RuZrSi2 in R-3m, rhombohedral by MS2 → unit cell volume (hexagonal axes, Z = 3) 187.4 Å³
CaPd2Au4 in I4/mmm by r2SCAN+SOC → unit cell volume 257.6 Å³, number of atoms in the cell 14, volume per atom 18.40 Å³
bcc tungsten by DFT (PBEsol) → unit cell volume (2 atoms) 31.46 Å³
Na5PS in P4/mmm by DFT (PBEsol) → unit cell volume (7 atoms) 152.6 Å³
TaHfSi3Cl in Cmcm, orthorhombic by r2SCAN+rVV10 → unit cell volume 402.7 Å³, number of formula units Z 4
Hg2Zn3Cd5S4Se6 in Cm by DFT (PBEsol) → unit cell volume 1005 Å³, number of formula units Z 2
Al2SeS in P-6m2, hexagonal by PBE+D3(BJ) → unit cell volume 183.0 Å³, number of atoms in the cell 8, volume per atom 22.88 Å³
In4N3Sb in Pmm2, orthorhombic by PET-OMAD-S (machine-learned potential) → unit cell volume 151.0 Å³, number of formula units Z 1
TiN2 in Pnnm by DFT (PBEsol) → unit cell volume 56.73 Å³, number of atoms in the cell 6
CuNi2MnN in P4/mmm, tetragonal by HSE06 hybrid DFT (remark: not the ground state) → unit cell volume 56.66 Å³, number of atoms in the cell 5
CaAl2O4 (monocalcium aluminate) in I-4, tetragonal by r2SCAN meta-GGA → unit cell volume 190.5 Å³, number of formula units Z 2, volume per atom 13.61 Å³
Ti2HfC2N in P3m1, trigonal by PET-OMat-S (machine-learned potential) → unit cell volume (Z = 1) 64.81 Å³, volume per atom 10.80 Å³
NbRu2Mo in P4mm by DFT (PBEsol) → unit cell volume 60.76 Å³, number of atoms in the cell 4
PtTi2S2Se4 in P3m1, trigonal by rVV10 → unit cell volume (9 atoms) 194.0 Å³
Ba2SnO4 (barium orthostannate) in Fddd, orthorhombic by DFT (PBEsol) → unit cell volume 1117 Å³, number of formula units Z 8, volume per atom 19.95 Å³
PtCs2Sb2 in Cmcm, orthorhombic by MACE-MPA-0 (machine-learned potential) → unit cell volume 821.0 Å³, number of atoms in the cell 20